Within DFT-r2SCAN, Sr2MgRhO6 (I4/m) (T = 300 K) is found to have a third-order force as a percentage of the second-order force for classical thermal displacements of 16, a four-phonon share of heat-carrying phonon scattering in per cent of 18 and a percentage of κ_lat carried by phonon coherences of 16.

Rb3K3CaBr8 (R-3m) was studied in r2SCAN+rVV10, where its conduction-band density-of-states effective mass equals 0.41 m_0, its 300 K effective density of conduction-band states N_C equals 6.5e+18 cm⁻³, its spacing of the two lowest CBs equals 0.93 eV, its m_h* equals 6.4 m_0, its density-of-states mass m_d* for holes equals 8.1 m_0 and its effective density of states for holes at room temperature equals 5.8e+20 cm⁻³.

Within r2SCAN+rVV10, the (10-11) facet of pilsenite (Bi4Te3) (R-3m) (outermost layer Te, subsurface Bi) is found to have an outward relaxation of surface Te atoms relative to the slab center of -0.08 Å.

Within DFT-r2SCAN, MoCrMnGa (F-43m) is found to have an average Bader volume of Mo of 17.9 Å³, an average Bader volume of Cr of 12.1 Å³, an average Bader volume of Mn of 12.0 Å³ and an average Bader volume of Ga of 15.7 Å³.

cubic SrF2 (110)/cubic BaSnO3 (100), lattice match 4 was studied in r2SCAN+rVV10 with HSE06 band edges, where its valence band offset of SrF2 with respect to BaSnO3 equals -2.86 eV and its conduction band offset of SrF2 with respect to BaSnO3 equals 3.63 eV.

C on P's site in CuPt-ordered InGaP2 (R3m) (site 3a at 0 0 0.62) was studied in DFT-HSE06, where its (-/0) charge transition level above the VBM equals 0.04 eV and its (-/0) charge transition level below the CBM equals 1.45 eV.

Within DFT-r2SCAN, Ba2SrGe2 (C2/c) is found to have a formation energy from the elements of -0.62 eV/atom.

GdNiGe3 (Cmmm) was studied in DFT-r2SCAN, where its electric field gradient V_zz at Gd equals -2.71 ×10²¹ V/m², its η of the EFG at Gd equals 0.65, its Gd quadrupolar coupling magnitude equals 83.3 MHz, its highest ν_NQR(Gd) equals 44.5 MHz, its electric field gradient V_zz at Ni equals -3.69 ×10²¹ V/m² and its η of the EFG at Ni equals 0.03.

Within DFT-PBEsol, zincblende AlP (under uniaxial strain of +3.6% in the [111] direction, other dimensions fixed) is found to have a static relative permittivity of 10.8. When unstrained AlP (zincblende, F-43m) is measured, the static permittivity is 9.8 (298 K).

Within r2SCAN+U+rVV10 shifted to the HSE06 gap, CsMgVI6 (C2) is found to have a calculated absorption edge offset above E_g of 0.14 eV, a threshold energy for direct absorption of 10 per micrometer of 3.22 eV, a direct absorption coefficient at 589 nm of 3.5 per μm and an ideal PCE at 0.5 μm absorber thickness (direct transitions only) of 20.8 %.

Within DFT-r2SCAN, SrCa2V2O8 (R-3m) is found to have a conduction-band density-of-states effective mass of 5.3 m_0, a 300 K effective density of conduction-band states N_C of 3.1e+20 cm⁻³, a spacing of the two lowest CBs of 0.24 eV, a m_h* of 2.7 m_0, a density-of-states mass m_d* for holes of 4.6 m_0 and an effective density of states for holes at room temperature of 2.5e+20 cm⁻³.

Within r2SCAN+rVV10, the (10-10) surface of ScZrS2 (P63/mmc) is found to have a specific surface energy of 1.40 J/m^2.

Within DFT-r2SCAN, HfCrAs (P-62m) is found to have a D(E_F) with spin-orbit interaction of 0.60 per eV per atom.

4H-ZnS (+1.2% isotropic strain within the (0001) plane) was studied in DFT (LDA), where its strain energy equals 2.696 meV per atom and its mean in-plane stress (negative in compression) equals 1.874 GPa.

YPdGa4 (Cmcm) was studied in DFT-r2SCAN, where its unscreened plasma energy of the conduction electrons equals 4.60 eV, its minimum unscreened plasma energy over polarizations equals 3.65 eV, its ħω of the lowest plasmon equals 14.15 eV, its Q_LSP (−ε′/ε″) at 633 nm equals 0.25, its solar absorptance of an opaque sample equals 34 % and its daylight transmission at 10 nm thickness equals 15 %.

BaIrZn2In (P4/mmm) was studied in DFT-r2SCAN, where its interband ε_2 at 3 eV equals 15 and its interband ε_2 at 5 eV equals 7.3.

PdPt4S8 (R-3m) was studied in DFT-r2SCAN, where its formation energy from the elements equals -0.38 eV/atom.

Within DFT-r2SCAN, PtI3 (P321) is found to have a cell volume per atom of 34.9 Å3/atom.

CaPd3Te (P21/m) was studied in DFT-r2SCAN, where its calculated energy band gap equals 0.00 eV.

CsRbLi4Sb2 (Pmm2) was studied in DFT-r2SCAN, where its cell volume per atom equals 31.0 Å3/atom.

Within DFT-r2SCAN, IrPt2Zn6 (C2/m) is found to have an elastic stiffness C44 of 70.2 GPa, an elastic stiffness C55 of 45.5 GPa, an elastic stiffness C66 of 84.8 GPa, an elastic stiffness C15 of 28.0 GPa, an elastic stiffness C25 of -11.5 GPa and an elastic stiffness C35 of -8.5 GPa.

Ba2C2At (C2/c) was studied in r2SCAN+rVV10, where its cell volume per atom equals 30.9 Å3/atom.

Electrons in the conduction band of NaCl-type RbBr was studied in r2SCAN with spin–orbit coupling, where its S at carrier concentration 1e+18 cm⁻³ and T = 300 K equals -370 μV/K, its S at carrier concentration 1e+19 cm⁻³ and T = 300 K equals -182 μV/K and its S at carrier concentration 1e+20 cm⁻³ and T = 300 K equals -54 μV/K.

RbMn3Sb5 (P6/mmm) was studied in r2SCAN+rVV10, where its electronic DOS at the Fermi energy equals 0.40 per eV per atom.

In4Al2NSb5 (Pm) was studied in DFT-PBEsol, where its frequency of the lowest Γ-point optical mode (negative values denote imaginary frequencies) equals 27.60 1/cm.

Within DFT-r2SCAN, CaTi2WO8 (C2/m) is found to have an elastic stiffness C44 of 115 GPa, an elastic stiffness C55 of 56.0 GPa, an elastic stiffness C66 of 45.4 GPa, an elastic stiffness C15 of 41.4 GPa, an elastic stiffness C25 of -30.0 GPa and an elastic stiffness C35 of 13.5 GPa.

Hf2Au6Zn (C2/m) was studied in DFT-r2SCAN, where its free-carrier plasma frequency equals 4.00 eV, its √⟨v_F²⟩ equals 5.92 ×10⁵ m/s, its ρλ equals 20.6 ×10⁻¹⁶ Ω m², its lowest Drude plasma frequency equals 3.19 eV, its maximum plasma frequency equals 4.67 eV and its best-axis ρλ equals 15.9 ×10⁻¹⁶ Ω m².

the cubic PdCu3 (111)/cubic Cu (111) interface, lattice match 4 was studied in r2SCAN+rVV10, where its work per unit area to separate the interface into two free surfaces equals 3.30 J/m^2, its smallest cross-interface atomic separation equals 2.34 Å and its work function difference (PdCu3 minus Cu) equals -0.0629 eV.

Within DFT-HSE06, Si-site Al (Al_Si) in Mg2SiO4 (Cmc21) (remark: further charges may be stable) is found to have a (-/0) charge transition level above the VBM of 0.63 eV and a (-/0) charge transition level below the CBM of 6.11 eV.

K2Pb(SeO3)2 (R-3m) was studied in DFT-r2SCAN, where its distance between the nearest selenium and oxygen atoms equals 1.70 Å, its distance between the nearest lead and oxygen atoms equals 2.55 Å and its distance between the nearest potassium and oxygen atoms equals 2.83 Å.

CaAg2SnF8 (P2/m) was studied in DFT-r2SCAN, where its distance between the nearest tin and fluorine atoms equals 1.97 Å, its distance between the nearest calcium and fluorine atoms equals 2.24 Å and its distance between the nearest silver and fluorine atoms equals 2.36 Å.

O vacancy in Sr2B5O9(OH)·H2O (P1) (site 1a at 0.44 0.85 0.92, in the growth that favours it most) was studied in r2SCAN with HSE06 band edges (remark: further charges may be stable), where its ΔE_f(q = +2) with the Fermi energy at the VBM equals -2.80 eV, its ΔE_f(q = +1) with the Fermi energy at the VBM equals 1.19 eV and its ΔE_f(q = 0) with the Fermi energy at the VBM equals 4.89 eV.